DFT results

[PET-OMat-S (machine-learned potential)] Li3AgH4Se4 in P2: V/N = 19.2 A^3/atom